Simulation summary

SevenNet-0 (machine-learned potential) run on CuFe (#187) finished: unit-cell volume (2 atoms) = 24.29 Å³, volume per atom = 12.15 Å³
MACE-MPA-0+D3(BJ) (machine-learned potential) run on GaBr2I (C2/m) finished: unit-cell volume (Z = 4) = 485.1 Å³
PBEsol run on Y5Se4S (#139) finished: unit-cell volume = 450.2 Å³, number of atoms in the cell = 20
r2SCAN+rVV10 run on ScGa2CrSe6 (Cm) finished: unit-cell volume = 470.8 Å³, number of atoms in the cell = 20
MACE-MPA-0 (machine-learned potential) run on Hf2GeSiO8 (I-4) finished: unit-cell volume = 246.1 Å³, number of formula units Z = 2, volume per atom = 10.25 Å³
PBE run on HfMoCN (#156) finished: unit-cell volume = 44.23 Å³, number of formula units Z = 1
MACE-MPA-0 (machine-learned potential) run on Ti3Cu4Ge2 (#189) finished: unit-cell volume = 128.7 Å³, number of atoms in the cell = 9
r2SCAN run on Zn2In3GaO8 (#166) finished: unit-cell volume (hexagonal axes) = 508.4 Å³, number of formula units Z = 3, volume per atom = 12.11 Å³